Formula  Symmetry  Case  Method  Result
GeCl2  C2/c  -  rev-vdW-DF2  E_form -0.92 eV/atom
CsHBrCl  Ima2  -  r2SCAN+rVV10  magnetic moment 0.00 μB per atom
B2NAs  P-4m2  +2% biaxial strain in the (001) plane  PBEsol  elastic stiffness coefficient c44 174.7 GPa; strain energy 9.838 meV per atom; ⟨σ∥⟩ (tension positive) 8.179 GPa; polycrystalline Poisson's ratio ν (Hill average) 0.160; polycrystalline longitudinal elastic wave velocity vl 9.181 km s⁻¹; isotropic aggregate VS 5.840 km s⁻¹
Cu2CsI3  Cmcm  -  r²SCAN  E_form -0.74 eV/atom